DFT results

Task: estimate the r²SCAN result for PdCdSb (F-43m).
Answer: lowest antisite pair formation energy 0.51 eV

Q: What does PET-OMat-S (machine-learned potential) give for ordered Sn0.5Ge0.5 (P3m1) (P = 3 GPa)?
A: The min. optical phonon freq. at Γ (imag. as negative) is 29.90 1/cm.